DFT results

Task: estimate the PET-OMat-S (machine-learned potential) result for CoPd2Ni (space group Pmmm).
Answer: conventional cell volume 52.84 Å³ and number of atoms in the cell 4

Q: What does DFT (r2SCAN) give for Bi3O5 (space group C2/m)?
A: The cell volume is 259.8 Å³, the number of formula units Z is 2 and the volume per atom is 16.24 Å³.

Q: What does PET-MAD-S 1.6+D3(BJ) (machine-learned potential) give for Al7P3Sb4 (space group R3m, no. 160)?
A: The unit-cell volume (hexagonal axes, Z = 3) is 1053 Å³.

Task: estimate the DFT (PBEsol) result for ZnNiFe2C (space group P4/mmm, no. 123).
Answer: volume of the unit cell 51.74 Å³ and number of atoms in the cell 5

Task: estimate the DFT (PBE) result for TiSi2-type TiGe2.
Answer: cell volume (24 atoms) 387.5 Å³

Q: What does DFT (LDA) give for C2H3AgClN (space group P2_1/m, no. 11)?
A: The conventional cell volume is 189.9 Å³ and the number of formula units Z is 2.

Task: estimate the DFT (PBEsol) result for NiPrSi (space group P4/nmm, no. 129).
Answer: conventional cell volume (6 atoms) 107.2 Å³

Q: What does r2SCAN+rVV10 give for SnCdSSe (space group P-6m2, no. 187)?
A: The cell volume V (Z = 2) is 189.6 Å³.

Task: estimate the DFT (r2SCAN) result for Ba3Sb2O8 (space group R-3m, no. 166).
Answer: unit-cell volume (hexagonal axes) 684.5 Å³ and number of formula units Z 3

Task: estimate the PET-OMat-S (machine-learned potential) result for Li4ZnN2 (space group R-3m).
Answer: cell volume V (hexagonal axes) 220.0 Å³ and number of formula units Z 3

Task: estimate the HISS result for Zr2Rh6B (space group Fm-3m).
Answer: conventional cell volume (Z = 4) 503.6 Å³

Q: What does DFT (PBEsol) give for ZnHf5 (space group P-62m, no. 189)?
A: The conventional cell volume is 121.8 Å³ and the number of formula units Z is 1.